Calculations on Ba₃Te₂O₉ in No. 194 with r²SCAN yield a shear modulus G of 35.8 GPa, an E of 92.8 GPa, a Poisson's ratio of 0.30, a ρ_calc of 6.27 g/cc, a modulus of hydrostatic compression of 75.1 GPa and a universal elastic anisotropy index of 0.43. Calculations on La₂Cu₂O₂TeSe in No. 99 with r2SCAN shifted to the HSE06 gap yield a long-wavelength index of refraction of 2.66, an electronic contribution to the dielectric constant of 7.07, a refractive index at 589 nm of 2.89, a Δn(λ → ∞) of 0.082, an optical anisotropy Δn (589 nm) of 0.137 and an E_onset (direct absorption, α = 1/μm) of 2.50 eV. Calculations on Rb₈At₃Br₄ in No. 12 with r2SCAN+rVV10 yield a ΔE_f of -1.6 eV/atom. Calculations on Ca₃Rh₄Ga₂ in No. 12 with r²SCAN yield a principal component of the electric field gradient at the gallium site of 13.1 ×10²¹ V/m², a (V_xx − V_yy)/V_zz at the Ga site of 0.41, a Ga quadrupolar coupling constant C_Q (absolute value) of 54.3 MHz and a position of the highest-frequency peak in the gallium NQR spectrum of 27.9 MHz.